half-Heusler LuNiBi, temperature: 300, bands: hse06, carriers: holes, doping: 19 by AMSET without the carriers' screening of phonons (r2SCAN's bands fitted to HSE06's, with spin-orbit coupling) => p-type Seebeck coefficient S (10¹⁹ cm⁻³, 300 K, AMSET) 147 μV K⁻¹, (S²σ)_max for hole doping (AMSET, T = 300 K) 47.0 μW/(cm K²), p-type PF_max (AMSET, best axis, 300 K) 47.0 μW/(cm K²), p-type power factor anisotropy at 300 K (AMSET, best-axis peak over worst-axis value at the same doping) 1.0, figure of merit zT at 300 K and optimal hole doping, using an assumed value of κl 0.51